First-principles data

1. Ca3Mg3Sb4 (space group R-3m): DFT-r2SCAN D_calc 3.88 g cm⁻³, cohesive energy per atom 3.10 eV/atom
2. CuHf2S4 (space group Fd-3m): DFT-r2SCAN D_calc 6.63 g cm⁻³, E_compound − E_competing phases 34 meV per atom, cohesive energy per atom 5.58 eV/atom, density of states at the Fermi level 0.35 per eV per atom
3. CoRuF6 (space group P-1): r2SCAN+U D_calc 4.54 g cm⁻³, E_compound − E_competing phases -36 meV per atom
4. La3SnSe3 (space group C2): r2SCAN+rVV10 D_calc 6.53 g cm⁻³, E_compound − E_competing phases 19 meV per atom, cohesive energy per atom 5.43 eV/atom
5. BaSrZrTiN4 (space group P4mm): DFT-r2SCAN D_calc 5.31 g cm⁻³, E_compound − E_competing phases 35 meV per atom, cohesive energy per atom 5.71 eV/atom
6. monoclinic sodium azide: DFT-r2SCAN D_calc 1.93 g cm⁻³, cohesive energy per atom 3.99 eV/atom [lab value: NaN3 (F5_1, trigonal, R-3m): density 1.846 g/cm³]
7. BiCrO3 (space group C2/c): DFT-PBE D_calc 8.49 g cm⁻³, E_compound − E_competing phases 54 meV per atom, cohesive energy per atom 4.74 eV/atom [lab value: density 8.715 g/cm³ (perovskite, from unit-cell volume)]
8. Li2Ca2(CO3)3 (space group P1): DFT-r2SCAN D_calc 2.53 g cm⁻³, E_compound − E_competing phases 16 meV per atom, cohesive energy per atom 5.75 eV/atom
9. Os3Ir (space group P63/mmc): DFT-PBE D_calc 22.14 g cm⁻³, cohesive energy per atom 8.15 eV/atom, density of states at the Fermi level 0.65 per eV per atom
10. HfAuGa (space group P-6m2): DFT-r2SCAN D_calc 13.88 g cm⁻³, cohesive energy per atom 4.76 eV/atom, density of states at the Fermi level 0.45 per eV per atom
11. CaYPS (space group P4/mmm): DFT-r2SCAN D_calc 3.46 g cm⁻³, E_compound − E_competing phases 52 meV per atom, cohesive energy per atom 5.25 eV/atom
12. HgHfO3 (space group R-3c): DFT-r2SCAN D_calc 10.87 g cm⁻³, E_compound − E_competing phases 74 meV per atom, cohesive energy per atom 5.44 eV/atom
13. rubidium tetrahydroborate (space group P4_2/nmc): DFT-r2SCAN D_calc 2.01 g cm⁻³, E_compound − E_competing phases -123 meV per atom, cohesive energy per atom 3.17 eV/atom [lab value: RbBH4 (cubic, Fm-3m): density 1.92 g/cm³]
14. iron(III) chloride (space group R-3c): r2SCAN+U D_calc 3.10 g cm⁻³, E_compound − E_competing phases 82 meV per atom [lab value: FeCl3 (R-3): density 2.898 g/cm³ (298 K)]
15. CaCu3Pt4O12 (space group Im-3): DFT-r2SCAN D_calc 9.46 g cm⁻³
16. Sr2Sb2O2Se3 (space group C2/m): DFT-r2SCAN D_calc 5.30 g cm⁻³, E_compound − E_competing phases -18 meV per atom, cohesive energy per atom 4.11 eV/atom
17. CoPt3 (space group P6_3/mmc): DFT-PBE D_calc 18.17 g cm⁻³, E_compound − E_competing phases 46 meV per atom, cohesive energy per atom 5.42 eV/atom, density of states at the Fermi level 1.60 per eV per atom
18. CsZnFeTe3 (space group Pmm2): r2SCAN+rVV10 D_calc 5.37 g cm⁻³, E_compound − E_competing phases 101 meV per atom, cohesive energy per atom 3.01 eV/atom, density of states at the Fermi level 0.28 per eV per atom
19. RbRhF4 (space group I4/mcm): DFT-r2SCAN D_calc 4.72 g cm⁻³, cohesive energy per atom 3.87 eV/atom
20. ZnSnBr4 (space group P-421c): r2SCAN+rVV10 D_calc 4.88 g cm⁻³, E_compound − E_competing phases 68 meV per atom, cohesive energy per atom 2.70 eV/atom
21. europium orthosilicate (space group P2_1/c): DFT-r2SCAN D_calc 6.79 g cm⁻³, E_compound − E_competing phases -53 meV per atom, cohesive energy per atom 6.14 eV/atom [lab value: density 6.67 g/cm³ (monoclinic, single crystal, 293 K)]
22. Li2NiMnO4 (space group P1): r2SCAN+U D_calc 4.69 g cm⁻³
23. TbBS3 (space group Pna2_1): DFT-r2SCAN D_calc 4.58 g cm⁻³, E_compound − E_competing phases 11 meV per atom
24. PtCd4 (space group Im-3m): DFT-r2SCAN D_calc 8.87 g cm⁻³, cohesive energy per atom 2.26 eV/atom, density of states at the Fermi level 0.23 per eV per atom
25. OsBrF5 (space group P4/n): DFT-r2SCAN D_calc 4.77 g cm⁻³, E_compound − E_competing phases 56 meV per atom, cohesive energy per atom 3.58 eV/atom, density of states at the Fermi level 0.66 per eV per atom
26. AlPO4 (space group C2/m): r2SCAN+rVV10 D_calc 2.35 g cm⁻³, cohesive energy per atom 5.97 eV/atom [lab value: AlPO4 (berlinite (α-quartz type), P3121): density 2.618 g/cm³ (298 K, X-ray diffraction)]
27. Sc2CF2 (space group R-3m): r2SCAN+rVV10 D_calc 3.68 g cm⁻³, cohesive energy per atom 6.30 eV/atom
28. K4BaU3O12 (space group Im-3m): r2SCAN+rVV10 D_calc 5.86 g cm⁻³, E_compound − E_competing phases 37 meV per atom, cohesive energy per atom 5.92 eV/atom
29. LiFe3O5 (space group P1): DFT-r2SCAN D_calc 3.70 g cm⁻³, cohesive energy per atom 5.01 eV/atom
30. LiSbSe2 (space group Cm): DFT-r2SCAN D_calc 4.87 g cm⁻³, E_compound − E_competing phases 9 meV per atom, cohesive energy per atom 3.00 eV/atom
31. RbTiCl3 (space group C2/m): r2SCAN+U+rVV10 D_calc 3.00 g cm⁻³
32. NaCoF3 (space group Pnma): r2SCAN+rVV10 D_calc 4.04 g cm⁻³, E_compound − E_competing phases -12 meV per atom, cohesive energy per atom 4.33 eV/atom